DFT results

O8Ra3Ti3 in #2 | r2SCAN+U | formation energy relative to the convex hull 35 meV/atom | theoretical density 7.58 g/cm^3 | ΔE_f with SOC -3.125 eV atom⁻¹
FeIrKO6 in #5 | r2SCAN+U | formation energy relative to the convex hull 107 meV/atom | theoretical density 4.74 g/cm^3 | ΔE_f with SOC -1.112 eV atom⁻¹
Cl2Fr2I2Pb in #139 | r2SCAN+rVV10 | formation energy relative to the convex hull 0.0 meV/atom | theoretical density 5.28 g/cm^3 | ΔE_f with SOC -1.607 eV atom⁻¹
Ba2CaCrO6 in #225 | DFT (r2SCAN) | formation energy relative to the convex hull 98 meV/atom | cohesion energy 5.32 eV atom⁻¹ | theoretical density 5.56 g/cm^3
B2N4Sr3 in #19 | DFT (r2SCAN) | formation energy relative to the convex hull 0.0 meV/atom | cohesion energy 5.39 eV atom⁻¹ | theoretical density 3.86 g/cm^3 [experimental value: B2N4Sr3 (α, cubic, Im-3m): density 3.8 g/cm³ (calculated from X-ray cell)]
BaCeMoN4 in #11 | DFT (r2SCAN) | formation energy relative to the convex hull 39 meV/atom | cohesion energy 5.50 eV atom⁻¹ | theoretical density 5.57 g/cm^3
Br2ClPZn3 in #6 | r2SCAN+rVV10 | formation energy relative to the convex hull 0.0 meV/atom | cohesion energy 2.68 eV atom⁻¹ | theoretical density 3.99 g/cm^3
Ca5N4U in #12 | DFT (r2SCAN) | formation energy relative to the convex hull 37 meV/atom | cohesion energy 4.69 eV atom⁻¹ | theoretical density 4.30 g/cm^3 | ΔE_f with SOC -1.197 eV atom⁻¹
C22H36F8I2N2O2 in #2 | r2SCAN+rVV10 | formation energy relative to the convex hull 262 meV/atom | cohesion energy 4.24 eV atom⁻¹ | theoretical density 1.86 g/cm^3 | ΔE_f with SOC -0.368 eV atom⁻¹
Ba2UO2(PO4)2 in P-1 | DFT (r2SCAN) | formation energy relative to the convex hull 0.0 meV/atom | cohesion energy 6.09 eV atom⁻¹ | theoretical density 5.12 g/cm^3 | ΔE_f with SOC -3.117 eV atom⁻¹
BaW2O4(PO4)2 in P21/c | DFT (r2SCAN) | formation energy relative to the convex hull 0.0 meV/atom | cohesion energy 6.01 eV atom⁻¹ | theoretical density 5.46 g/cm^3 | ΔE_f with SOC -2.538 eV atom⁻¹
MgTe2 in #58 | r2SCAN+rVV10 | formation energy relative to the convex hull 45 meV/atom | cohesion energy 2.94 eV atom⁻¹ | theoretical density 5.15 g/cm^3 | ΔE_f with SOC -0.663 eV atom⁻¹